First-principles data

## ScSnF7 in P21/c
DFT (r2SCAN) results
ΔE_hull: 0.0 meV/atom
atomisation energy per atom: 4.88 eV atom⁻¹
volumetric mass density: 4.20 g cm⁻³
spin-orbit-corrected formation energy per atom: -3.380 eV atom⁻¹

## Sc9Hf2Zr in Immm, -0.75% uniaxial strain along [010]
DFT (r2SCAN) results
DOS near E_F (about ±0.4 eV): 1.496 states/eV per atom
energy relative to the unstrained structure: 0.060 meV/atom
uniaxial stress (tension positive): -0.290 GPa

## monoclinic Fe3 Rh6 Ru1 in P21/m, monoclinic
DFT (r2SCAN) results
d_NN(Fe–Rh): 2.56 Å
d_NN(Ru–Ru): 2.63 Å

## HfZr2Ga9 in P4/mmm
DFT (r2SCAN) results
shear modulus μ: 36.1 GPa
modulus of elasticity: 97.1 GPa
Poisson coefficient: 0.35
volumetric mass density: 8.04 g cm⁻³
hydrostatic bulk modulus: 105 GPa
universal anisotropy: 0.08